First-principles data

At the DFT (r2SCAN) level, Rh12ScZr3 in P4/mmm (remark: metallic, and in good metals electrons carry most of the heat) shows a ratio of bulk to shear moduli (K/G) of 1.99, a vl of 5.90 km/s, a transverse wave speed cT of 3.23 km/s, a mean acoustic wave velocity of 3.61 km/s, a Debye temperature of 435 K and a κL,min of 1.1 W/m-K. At the r2SCAN+rVV10 level, PoPt in R-3m shows a calculated band gap of 0.00 eV. At the r2SCAN + SOC level, Li4Se4Sn in Pnma shows a r2SCAN Eg w/ SOC of 2.02 eV. According to HSE06+D3(BJ), Ga3InS2Te2 in P3m1 has an average electron effective mass of 0.18 m0.